{"compound": "LaGaBi2", "space_group": "P6/mmm", "method": "DFT (r2SCAN)", "redness a* less yellowness b*": 0.5}